Computed values

* GaGd2RbS5 (space group I4/mcm): r2SCAN+rVV10 volume of the unit cell (Z = 4) 815.4 Å³
* α-PbO2-type silica: PBEsol volume of the conventional unit cell (Z = 4) 92.50 Å³
* Ni6Pd2Co (space group C2/m): PBEsol volume of the conventional unit cell 205.4 Å³, number of atoms in the cell 18
* Cr3V2Si3 (space group Ibam): r²SCAN unit-cell volume (Z = 4) 406.7 Å³
* TiGaHgLaO6 (space group Pc): r2SCANh unit cell volume (20 atoms) 230.8 Å³, volume per atom 11.54 Å³
* Zr3BN5 (space group Pnma): r²SCAN volume of the conventional unit cell (36 atoms) 420.5 Å³
* Nb2Se2S (space group P21/m): r2SCAN+rVV10 unit cell volume (10 atoms) 192.8 Å³, volume per atom 19.28 Å³
* scandium oxyfluoride (space group F-43m): B1WC cell volume V 126.1 Å³, number of formula units Z 4, volume per atom 10.51 Å³